Calculated properties

When CsF7Xe (P213) is calculated with r2SCAN, the E_f is -1.31 eV atom⁻¹.
We ran r2SCAN on Eu2F2Te (I4/mmm) and found that its crystal density is 7.05 g/cm³, its energy above the convex hull of competing phases is 3 meV atom⁻¹ and its cohesive energy E_c is 4.92 eV atom⁻¹.
When F4MgSr (Cmc21) is calculated with r2SCAN+rVV10, the E_f is -4.06 eV atom⁻¹.
We ran PBE on NbMnCo2As2 (I-42d) and found that its atomic volume is 15.1 Å^3/atom.
We ran PBEsol on rock-salt OSr (Fm-3m) and found that its E_f is -2.83 eV atom⁻¹. Measurements on it find a formation enthalpy of -592 kJ/mol (298 K).
We ran r2SCAN on zinc-blende AsGa (F-43m) and found that its bulk modulus K is 74 GPa. In the lab, AsGa (F-43m) shows a bulk modulus of 75 GPa (cubic).
When BF4Li (Cmcm) is calculated with r2SCAN0, the E_f is -3.27 eV atom⁻¹. Experimentally, BF4Li (P3121) has a formation enthalpy of -1876 kJ/mol (298 K).
We ran r2SCAN on 2H-WS2 (P63/mmc) and found that its high-frequency dielectric constant is 10.65. Experiment gives WS2 (3R, R3m) an electronic permittivity of 6.8 (along c, from reflectance at 0.83 um, at liquid-nitrogen temperature).